First-principles data

Crystal, Space group, Method, Result
alpha-Ta₂C, -, HSE, unit cell volume (3 atoms) 41.19 Å³
ScRuNiSn, F4̄3m, MS2, unit-cell volume (Z = 4) 249.0 Å³; volume per atom 15.56 Å³
Hf₅Sn₃, P6₃/mcm, rev-vdW-DF2, cell volume (16 atoms) 346.2 Å³
Tl₃PuBr₆, P2₁/c, r2SCAN+U, unit cell volume (Z = 2) 743.4 Å³